Simulation summary

- V2FePt in P4/mmm, No. 123: r2SCAN meta-GGA reflectance (450 nm) 63 %, reflectance (550 nm) 61 %, reflectance (633 nm) 62 %, reflectance (650 nm) 62 %
- CaLaAgZn in F-43m, No. 216: r2SCAN meta-GGA reflectance (450 nm) 40 %, reflectance (550 nm) 59 %, reflectance (633 nm) 52 %, reflectance (650 nm) 52 %
- Sc2CuB6 in Pbam: r2SCAN meta-GGA reflectance (450 nm) 40 %, reflectance (550 nm) 44 %, reflectance (633 nm) 45 %, reflectance (650 nm) 45 %
- La2Rh3AuSn4 in P-4m2: r2SCAN meta-GGA reflectance (450 nm) 37 %, reflectance (550 nm) 49 %, reflectance (633 nm) 48 %, reflectance (650 nm) 49 %
- Hf4Sn2CN in P-3m1, No. 164: r2SCAN meta-GGA reflectance (450 nm) 51 %, reflectance (550 nm) 48 %, reflectance (633 nm) 49 %, reflectance (650 nm) 50 %
- Ca5Pt4Ag in P4/mmm, No. 123: r2SCAN meta-GGA reflectance (450 nm) 61 %, reflectance (550 nm) 72 %, reflectance (633 nm) 75 %, reflectance (650 nm) 75 %
- AgPoF6 in Fm-3m: r2SCAN meta-GGA reflectance (450 nm) 0.0 %, reflectance (550 nm) 5 %, reflectance (633 nm) 57 %, reflectance (650 nm) 69 %
- Pd3Pt5 in P4/mmm, No. 123: r2SCAN meta-GGA reflectance (450 nm) 70 %, reflectance (550 nm) 76 %, reflectance (633 nm) 78 %, reflectance (650 nm) 79 %
- Li2AgBi in F-43m, No. 216: r2SCAN meta-GGA reflectance (450 nm) 41 %, reflectance (550 nm) 38 %, reflectance (633 nm) 40 %, reflectance (650 nm) 41 %
- TaPtSi in Pnma, No. 62: r2SCAN meta-GGA reflectance (450 nm) 47 %, reflectance (550 nm) 46 %, reflectance (633 nm) 50 %, reflectance (650 nm) 51 %
- NiCu4Au3 in I4/mmm: r2SCAN meta-GGA reflectance (450 nm) 57 %, reflectance (550 nm) 66 %, reflectance (633 nm) 70 %, reflectance (650 nm) 71 %
- HfZrIrPd in F-43m, No. 216: r2SCAN meta-GGA reflectance (450 nm) 27 %, reflectance (550 nm) 47 %, reflectance (633 nm) 62 %, reflectance (650 nm) 64 %